Simulation summary

ordered In0.5Al0.5Sb in P-4m2, +2% biaxial strain parallel to (001) / PBEsol+SOC / E(ε) − E(0) 5.175 meV atom⁻¹ / mean in-plane stress σ_∥ (positive = tensile) 1.275 GPa